Computed values

r2SCAN meta-GGA run on NbNiP2 (No. 194) finished: reflectance (450 nm) = 37 %, reflectance (550 nm) = 50 %, reflectance (633 nm) = 47 %, reflectance (650 nm) = 47 %
r²SCAN+rVV10 run on R-3m LiPb(10-11) on C2/m As2Te3(201) finished: shortest distance across = 2.64 Å, interface dipole = -1.35 eV